{"formula": "zircon-type ScAsO₄", "xc": "ensemble Monte Carlo (on r2SCAN's valleys corrected by HSE06)", "(v_peak − vd(2E_peak))/v_peak for electrons [%]": 21, "peak electron drift velocity [10⁷ cm/s]": 1.42, "field required for 90% of maximum electron velocity [kV/cm]": 510, "longitudinal electron mobility (∥ E, Monte Carlo) [cm²/(V s)]": 94, "threshold field Eth for peak electron velocity [kV/cm]": 860, "average electron energy at 300 kV/cm [eV]": 0.069}